tetragonal EuYbH2Br2 [P4mm, #99] was studied in r²SCAN, where its magnetic moment per formula unit equals 7.00 μB.
Gd5Pd3Ni6As7 [P-6] was studied in PBE+U (remark: another spin order may be lower), where its net magnetic moment equals 35.30 μB per formula unit.